First-principles data

Within RPBE, LiGaAsCl [I2_12_12_1, no. 24] is found to have a volume of the conventional unit cell of 409.0 Å³ and a number of atoms in the cell of 16. FeSc2TaS6 [P3m1, no. 156] was studied in r2SCAN+rVV10, where its unit cell volume (40 atoms) equals 817.6 Å³. CaRu2Ge2 [I4/mmm] was studied in DFT (PBEsol), where its volume of the unit cell (10 atoms) equals 177.3 Å³. MgCrMn2B4 [Pmmm] was studied in r2SCAN meta-GGA, where its conventional cell volume equals 71.61 Å³ and its number of atoms in the cell equals 8. Mo3Ta2NbC6 [P-3m1] was studied in rSCAN, where its unit cell volume (Z = 1) equals 128.8 Å³. Within PET-OMat-S (machine-learned potential), LaInCu2Te4 [P2/m, no. 10] is found to have a cell volume (8 atoms) of 239.7 Å³ and a volume per atom of 29.96 Å³. Within r2SCAN+rVV10, Rb2TlAsI6 [R-3, no. 148] is found to have a conventional cell volume (hexagonal axes) of 1291 Å³ and a number of formula units Z of 3. Within r2SCAN meta-GGA, Ge4Sn2STe5 [P3m1, no. 156] is found to have a cell volume (Z = 1) of 341.3 Å³ and a volume per atom of 28.44 Å³.